antiperovskite Mg3AsN (space group Pm-3m, cubic); r2SCAN+rVV10; cell volume (Z = 1): 73.85 Å³
Ni4Au3In3 (space group P2/m, monoclinic); r2SCAN meta-GGA; volume of the unit cell: 166.4 Å³; number of formula units Z: 1
Hf3SiSe8 (space group C2/m, monoclinic); PET-MAD-S 1.6 (machine-learned potential); unit cell volume: 577.8 Å³; number of formula units Z: 2; volume per atom: 24.07 Å³
Na2HgGeS4 (space group Fmm2, orthorhombic); HSE06 hybrid DFT; conventional cell volume (32 atoms): 808.5 Å³
Ni5Bi3In4 (space group P3m1); r2SCAN meta-GGA; volume of the unit cell (12 atoms): 245.6 Å³
NbPtCu (space group P-6m2); PET-OMAD-S (machine-learned potential); cell volume V (Z = 1): 43.70 Å³
PdSn4 (space group Ccce, orthorhombic); DFT (PBE); unit-cell volume (Z = 4): 496.1 Å³; volume per atom: 24.81 Å³
InTiF4 (space group P-43m); DFT (PBE); unit cell volume (Z = 1): 140.4 Å³
TiRhPt (space group P63/mmc); vdW-DF-cx; cell volume: 87.49 Å³; number of formula units Z: 2
hcp Co; r2SCAN meta-GGA; unit-cell volume: 21.27 Å³; number of atoms in the cell: 2
Al6As5P (space group P31m, trigonal); DFT (PBE); volume of the conventional unit cell (Z = 1): 276.3 Å³
Zr2Ag2Mg3Sn (space group Fmmm, orthorhombic); HISS; conventional cell volume: 655.7 Å³; number of formula units Z: 4
Pt2Si (space group I4/mmm, tetragonal); r2SCAN meta-GGA; unit cell volume: 92.85 Å³; number of atoms in the cell: 6; volume per atom: 15.48 Å³
AuCN (space group P6mm, hexagonal); r2SCAN meta-GGA; cell volume V (Z = 1): 52.05 Å³
AlSeCl7 (space group P1); r2SCAN+D3(BJ); conventional cell volume (Z = 2): 477.3 Å³
AgAl (space group R-3m, rhombohedral); DFT (PBEsol); unit-cell volume (hexagonal axes, Z = 6): 195.5 Å³
BN (space group F-43m, cubic); DFT-LDA; volume of the unit cell: 46.06 Å³; number of atoms in the cell: 8; volume per atom: 5.757 Å³
Y2AlSi2 (space group Immm, orthorhombic); r2SCAN meta-GGA; conventional cell volume (Z = 2): 203.6 Å³
HgCdSn2Se4 (space group C2/m); r2SCAN meta-GGA; volume of the conventional unit cell: 415.9 Å³; number of formula units Z: 2
Ba2YbF6 (space group P-3m1, trigonal); DFT (PBE); unit cell volume: 155.3 Å³; number of formula units Z: 1
CuCdAlSe3 (space group Cm, monoclinic); MS2; volume of the unit cell (12 atoms): 283.3 Å³
AlGa3Te3S (space group Cm, monoclinic); rev-vdW-DF2; unit-cell volume: 453.2 Å³; number of formula units Z: 2
Sr2ZrTiO6 (space group I4/m); PET-OMAD-S (machine-learned potential); volume of the unit cell (20 atoms): 254.0 Å³
Y2Fe3Al (space group P63/mmc, hexagonal); DFT (PBEsol); volume of the unit cell: 191.3 Å³; number of atoms in the cell: 12
Bi4Sb2Se9 (space group P-1, triclinic); PET-OMat-S+D3(BJ) (machine-learned potential); volume of the unit cell (Z = 1): 416.0 Å³
Y2PtIn (space group P4/mmm); BEEF-vdW; cell volume: 97.26 Å³; number of formula units Z: 1
LiPdIn2 (space group Fm-3m, cubic); DFT (PBEsol); unit cell volume: 276.2 Å³; number of formula units Z: 4
In3AlP4 (space group P-43m); B3LYP; unit-cell volume: 201.2 Å³; number of formula units Z: 1
K2PdSe10 (space group Pbam, orthorhombic); DFT-LDA; cell volume: 1370 Å³; number of atoms in the cell: 52
ThRu2B2 (space group Fddd); r2SCAN meta-GGA; unit-cell volume: 594.4 Å³; number of atoms in the cell: 40; volume per atom: 14.86 Å³
CrMnFeSi (space group F-43m, cubic); r2SCAN meta-GGA; cell volume (16 atoms): 172.6 Å³
cubic perovskite RbNiF3; DFT (PBE); conventional cell volume: 70.20 Å³; number of formula units Z: 1